First-principles data

Within GGA-PBEsol, the Co2 Fe1(101) surface [#140] (slab thickness = 5.1 Å) is found to have a specific surface energy of 2.37 J/m^2. Within r2SCAN+U+rVV10, the Li3 Ni5 O10(103̄) surface [#1] (remark: may be polar) is found to have a specific surface energy of 1.08 J/m^2. the B6 Mo1 W2(010) surface [#63] was studied in r²SCAN, where its specific surface energy equals 3.16 J/m^2. the Cu1 Ge1 Sr1(112̄2) surface [#187] was studied in r²SCAN, where its specific surface energy equals 0.87 J/m^2.